Simulation summary

Q: What does MS1 give for RuPdGe (P63/mmc)?
A: The cell volume (Z = 2) is 84.61 Å³ and the volume per atom is 14.10 Å³.

Task: estimate the DFT-PBE result for copper (Cu) (Fm-3m).
Answer: cell volume 47.91 Å³, number of atoms in the cell 4 and volume per atom 11.98 Å³

Task: estimate the r²SCAN+rVV10 result for Cs3CO3Cl (R-3c).
Answer: cell volume (hexagonal axes, Z = 6) 1230 Å³ and volume per atom 25.62 Å³

Q: What does DFT-r2SCAN give for La2BaO4 (Fd-3m)?
A: The cell volume (Z = 8) is 1155 Å³.

Task: estimate the r²SCAN+rVV10 result for EuCs2Br4 (I4/mmm).
Answer: cell volume 608.7 Å³ and number of formula units Z 2

Q: What does DFT-HSE06 give for Zn2RuSc2 (I4/mmm)?
A: The cell volume is 172.8 Å³, the number of atoms in the cell is 10 and the volume per atom is 17.28 Å³.

Q: What does DFT-PBEsol give for Fe2MoB4 (Immm)?
A: The cell volume (Z = 2) is 113.5 Å³.

Task: estimate the MACE-MPA-0 (machine-learned potential) result for In2LaNC2 (P-3m1).
Answer: cell volume 93.16 Å³ and number of atoms in the cell 6

Q: What does PET-OMat-S (machine-learned potential) give for InZrSc (P63/mmc)?
A: The cell volume is 136.1 Å³ and the number of atoms in the cell is 6.

Task: estimate the DFT-r2SCAN result for MgNiCo2N (P4/mmm).
Answer: cell volume 54.28 Å³ and number of formula units Z 1

Task: estimate the DFT-r2SCAN result for Sm3LaN4 (Pm-3m).
Answer: cell volume (Z = 1) 134.6 Å³

Q: What does r²SCAN+rVV10 give for TlHg2AlBr4 (P1)?
A: The cell volume (8 atoms) is 256.6 Å³.

Q: What does DFT-PBEsol give for Lu3AlO6 (R-3)?
A: The cell volume (hexagonal axes) is 736.2 Å³, the number of atoms in the cell is 60 and the volume per atom is 12.27 Å³.

Q: What does PET-MAD-S 1.6 (machine-learned potential) give for K4AsP3H4 (P1)?
A: The cell volume is 314.0 Å³, the number of formula units Z is 1 and the volume per atom is 26.17 Å³.

Task: estimate the r²SCAN+D4 result for Hg4As2BrCl (Pmma).
Answer: cell volume (16 atoms) 472.6 Å³

Q: What does DFT-r2SCAN give for K2MoO4 (C2/m)?
A: The cell volume is 506.2 Å³ and the number of atoms in the cell is 28.